We ran DFT-r2SCAN on CdPdCa [Pnma, no. 62] and found that its crystal density is 6.42 g/cc, its decomposition energy (negative if stable) is -13 meV/atom, its crystal binding energy relative to isolated atoms is 3.05 eV atom⁻¹ and its Fermi-level density of states is 0.40 per eV per atom.
When AcThSi4 [P6/mmm] is calculated with r2SCAN+rVV10, the crystal density is 7.26 g/cc, the crystal binding energy relative to isolated atoms is 5.52 eV atom⁻¹ and the Fermi-level density of states is 0.555 per eV per atom.